DFT results

HSE06 hybrid DFT predicts that Sc2SbBi in P63/mmc (at 1.5 GPa) has a lowest Γ-point phonon frequency excluding acoustic modes (imaginary reported as negative) of 59.98 cm^-1. PBE0-1/3 gives Al₄TiSnO₁₀ in Amm2 a lowest Γ-point phonon frequency excluding acoustic modes (imaginary reported as negative) of 137.7 cm^-1. r2SCAN meta-GGA gives Au₂Sn in I4/mmm a lowest Γ-point phonon frequency excluding acoustic modes (imaginary reported as negative) of 54.52 cm^-1. HSE06 hybrid DFT gives YScZn₂ in Fm3̄m a lowest Γ-point phonon frequency excluding acoustic modes (imaginary reported as negative) of 111.6 cm^-1. r2SCAN meta-GGA predicts that Fe₃Zn in P4/mmm has a lowest Γ-point phonon frequency excluding acoustic modes (imaginary reported as negative) of 104.4 cm^-1. r2SCAN meta-GGA predicts that TaNb₂Co₂Mo in Cmmm has a lowest Γ-point phonon frequency excluding acoustic modes (imaginary reported as negative) of 67.70 cm^-1. r2SCAN meta-GGA gives Ge₅Si₃ in Pm (+3.6% biaxial strain parallel to (001), zero out-of-plane strain) a lowest Γ-point phonon frequency excluding acoustic modes (imaginary reported as negative) of 73.21 cm^-1. r2SCAN meta-GGA predicts that YSc₃O₈ in Cm (biaxially strained by +0.8% in the (010) plane) has a lowest Γ-point phonon frequency excluding acoustic modes (imaginary reported as negative) of 149.0 cm^-1, a mean electronic dielectric constant ε∞ of 4.330 and a mean long-wavelength refractive index of 2.081. r2SCAN+D3(BJ) gives NaLi₂AcP₂ in P3̄m1 a lowest Γ-point phonon frequency excluding acoustic modes (imaginary reported as negative) of 102.8 cm^-1, a mean electronic dielectric constant ε∞ of 8.391 and a mean long-wavelength refractive index of 2.897. HSE06 hybrid DFT predicts that MgHgZnCdTe₄ in Cm (biaxially strained by -1% in the (010) plane) has a lowest Γ-point phonon frequency excluding acoustic modes (imaginary reported as negative) of 27.06 cm^-1. r2SCAN meta-GGA gives AuGaSe₂ in I4̄2d (constrained to the AgGaSe₂ lattice) a lowest Γ-point phonon frequency excluding acoustic modes (imaginary reported as negative) of -28.13 cm^-1. r2SCAN meta-GGA gives BaSnHgO2Cl2 in Cm (on the lattice of SnPbHgO2Cl2) a lowest Γ-point phonon frequency excluding acoustic modes (imaginary reported as negative) of 65.01 cm^-1, a mean electronic dielectric constant ε∞ of 4.300 and a mean long-wavelength refractive index of 2.074. DFT (PBEsol) predicts that Ba₂SrMg₂P₄ in C2/m has a lowest Γ-point phonon frequency excluding acoustic modes (imaginary reported as negative) of 71.70 cm^-1. r2SCAN meta-GGA predicts that BaSrAu₂S₂F₂ in P4mm has a lowest Γ-point phonon frequency excluding acoustic modes (imaginary reported as negative) of -126.8 cm^-1. DFT (PBEsol) gives NaCdCl3 in Pm-3m a lowest Γ-point phonon frequency excluding acoustic modes (imaginary reported as negative) of -93.05 cm^-1. DFT (PBEsol) gives Al₆PAs₅ in P4̄m2 (pressure: 1 GPa) a lowest Γ-point phonon frequency excluding acoustic modes (imaginary reported as negative) of 63.99 cm^-1, an average κL at 300 K of 42.72 W/(m·K), a κL (⊥ c, 300 K) of 47.60 W/(m·K), a κL,c(300 K) of 32.96 W/(m·K) and a κl,avg (300 K, no isotope scattering) of 42.72 W/(m·K).